Calculated properties

| Crystal | Space group | Functional | Result |
|---|---|---|---|
| OsIrAlSi3 | Aea2 | r²SCAN | volume of the unit cell 696.5 Å³; number of formula units Z 8 |
| monoclinic CdSnZn2Te4 | No. 5 | GGA-PBEsol | unit cell volume (Z = 2) 530.8 Å³ |
| monoclinic Ba7Au2N2 | No. 12 | r²SCAN | cell volume V 965.6 Å³; number of formula units Z 2 |
| gray selenium (Se) | - | r2SCAN+D3(BJ) | volume of the unit cell 79.87 Å³; number of atoms in the cell 3 |
| monoclinic Li3VO4 | No. 12 | GGA-PBEsol | cell volume 131.3 Å³; number of formula units Z 2 |
| rhombohedral BaOsF6 | No. 148 | SevenNet-l3i5 (machine-learned potential) | volume of the conventional unit cell (hexagonal axes, 24 atoms) 360.1 Å³ |
| hexagonal IrCo2Ni | No. 187 | GGA-PBEsol | unit cell volume (Z = 1) 46.71 Å³ |
| β-NiGa | - | GGA-PBEsol | unit cell volume 23.71 Å³; number of atoms in the cell 2; volume per atom 11.86 Å³ |